r2SCAN+rVV10 gives a-Si-N (36 at.% N, balance Si, 2.362 g/cm3) (remark: a learned potential made the glass) a pressure in the simulation cell of -5.7 GPa.

r2SCAN+rVV10 gives a-SiH (atomic ratio Si:H = 82:18, 2.229 g/cm3) (remark: a learned potential made the glass) a pressure in the simulation cell of 2.7 GPa.

r2SCAN+rVV10 predicts that a-SiNH (atomic ratio Si:N:H = 43:29:28, 2.331 g/cm3) (remark: a learned potential made the glass) has a pressure in the simulation cell of 2.1 GPa.